Calculated properties

With AM05, we obtain for Pb2HfTiO6 (space group Amm2) (remark: doubtful) a cell volume V of 265.6 Å³, a number of formula units Z of 2 and a volume per atom of 13.28 Å³.

Calculations on Co2ZrSi3 (space group I4/mmm, No. 139) with DFT (PBEsol) yield a cell volume V of 327.7 Å³ and a number of formula units Z of 4.

With PBE0, we obtain for β-RuP4 (space group P-1) a cell volume V of 230.5 Å³, a number of atoms in the cell of 15 and a volume per atom of 15.37 Å³.

Calculations on Ru2Sc4LuLa (space group Cm, No. 8) with r2SCAN meta-GGA yield a cell volume V of 731.2 Å³, a number of atoms in the cell of 32 and a volume per atom of 22.85 Å³.

Calculations on ThB2C2 (space group P4/mbm, No. 127) with r2SCAN meta-GGA yield a cell volume V (10 atoms) of 111.4 Å³ and a volume per atom of 11.14 Å³.

With r2SCAN+rVV10, we obtain for TiCs2Se3 (space group Cmcm, No. 63) a cell volume V of 823.0 Å³ and a number of atoms in the cell of 24.

With DFT (PBEsol), we obtain for Al4Mo (space group R-3m, No. 166) a cell volume V (hexagonal axes, Z = 3) of 237.9 Å³.

With DFT (PBEsol), we obtain for FePd4In5 (space group P4/mmm) a cell volume V of 167.8 Å³ and a number of atoms in the cell of 10.

Calculations on Al2Cu3Fe (space group Pnma, No. 62) with DFT (PBE) yield a cell volume V of 306.5 Å³ and a number of atoms in the cell of 24.

With DFT (PBEsol), we obtain for Ga4NiTi5 (space group P4/mmm, No. 123) a cell volume V (Z = 1) of 146.5 Å³.

With r2SCAN meta-GGA, we obtain for MgCa3O4 (space group R-3m, No. 166) a cell volume V (hexagonal axes) of 303.1 Å³ and a number of atoms in the cell of 24.

Calculations on Cr3Ti3CN5 (space group P3m1, No. 156) with r2SCAN meta-GGA yield a cell volume V (12 atoms) of 112.9 Å³.

Calculations on Al3Cu (space group Pm-3m, No. 221) with EAM (force field) yield a cell volume V (4 atoms) of 54.86 Å³.

Calculations on PbSnSi2Ge4 (space group I-4, No. 82) with PET-OMAD-S (machine-learned potential) yield a cell volume V of 402.1 Å³, a number of formula units Z of 2 and a volume per atom of 25.13 Å³.

Calculations on TaCuAuAgTe4 (space group P222, No. 16) with PET-MAD-S 1.6 (machine-learned potential) yield a cell volume V of 241.7 Å³, a number of atoms in the cell of 8 and a volume per atom of 30.21 Å³.

With HISS, we obtain for IrRh3 (space group Pm-3m, No. 221) a cell volume V (Z = 1) of 53.87 Å³ and a volume per atom of 13.47 Å³.

With r2SCAN+rVV10, we obtain for La3ScS6 (space group R-3) a cell volume V (hexagonal axes, 60 atoms) of 1642 Å³ and a volume per atom of 27.37 Å³.

Calculations on CdNa2GeS4 (space group I-4, No. 82) with AM05 yield a cell volume V (Z = 2) of 406.0 Å³ and a volume per atom of 25.38 Å³.

Calculations on tantalum monoarsenide (space group I4_1md, No. 109) with r2SCAN meta-GGA yield a cell volume V of 139.4 Å³ and a number of atoms in the cell of 8.

Calculations on V2Nb2Ta2AsP5 (space group Cm, No. 8) with SevenNet-0 (machine-learned potential) yield a cell volume V of 371.6 Å³, a number of formula units Z of 2 and a volume per atom of 15.48 Å³.

Calculations on HfSn2SiO8 (space group Pmmn) with DFT (PBEsol) yield a cell volume V (24 atoms) of 265.9 Å³.

With r2SCAN+rVV10, we obtain for PuSO7Te (space group P2_1/c, No. 14) a cell volume V (40 atoms) of 520.0 Å³ and a volume per atom of 13.00 Å³.

With r2SCAN+rVV10, we obtain for Ni3Ti2As4 (space group C2/m, No. 12) a cell volume V (18 atoms) of 273.6 Å³.

Calculations on BiLi4Se2I3 (space group R3m, No. 160) with r2SCAN+D4 yield a cell volume V (hexagonal axes) of 1730 Å³ and a number of atoms in the cell of 60.

Calculations on SnCuCl3 (space group R3c, No. 161) with r2SCAN+rVV10 yield a cell volume V (hexagonal axes, 30 atoms) of 737.1 Å³.

With DFT (PBEsol), we obtain for CaSr2TeO6 (space group C2/m, No. 12) a cell volume V (Z = 2) of 277.8 Å³ and a volume per atom of 13.89 Å³.

Calculations on PdK2As2 (space group Cmcm, No. 63) with r2SCAN meta-GGA yield a cell volume V (Z = 4) of 536.8 Å³ and a volume per atom of 26.84 Å³.

With PET-OMAD-S (machine-learned potential), we obtain for InSc2Y3N6 (space group Cmmm, No. 65) a cell volume V of 313.9 Å³, a number of atoms in the cell of 24 and a volume per atom of 13.08 Å³.

With r2SCAN+D3(BJ), we obtain for TiGe2O6 (space group P-31m, No. 162) a cell volume V of 85.56 Å³, a number of formula units Z of 1 and a volume per atom of 9.507 Å³.

Calculations on ideal beta-cristobalite silicon(IV) oxide with PET-OMAD-S+D3(BJ) (machine-learned potential) yield a cell volume V of 408.8 Å³, a number of atoms in the cell of 24 and a volume per atom of 17.04 Å³.

With r2SCAN meta-GGA, we obtain for Cu2CoAl4 (space group P4/mmm) a cell volume V (7 atoms) of 95.07 Å³ and a volume per atom of 13.58 Å³.

With DFT (PBEsol), we obtain for TaPd3Si5 (space group Imm2) a cell volume V (Z = 2) of 294.3 Å³.